Q: What does PBEsol give for Rb5AuI4 (No. 139) (+1.5% (001) biaxial strain, out-of-plane dimension fixed)?
A: The lowest ω_opt(Γ) (< 0 if imaginary) is 13.26 cm-1, the relative permittivity εr (electronic contribution, averaged over directions) is 2.967, the long-wavelength refractive index n∞ averaged over polarisation directions is 1.722 and the linear birefringence (e-ray index minus o-ray index) is 0.001.